First-principles data

Crystal & Symmetry & System & Method & Remark & Result \\
\hline
MgNH & P4/nmm & - & DFT-r2SCAN & - & net magnetic moment 0.00 μB/atom \\
Ag$_{2}$BrCl & R-3m & - & a fit to the RPA's screening (on r²SCAN's bands) & - & inverse range of the screening 1.33 Å⁻¹ \\
InHf$_{3}$ & R3m & - & DFT-r2SCAN & - & formation energy -0.08 eV/atom \\
La2ScFeO6 & P-6m2 & (11-20) surface, 5.7 Å film & PET-OMat-S (machine-learned potential) & not the ground state & surface energy 0.76 J/m2 \\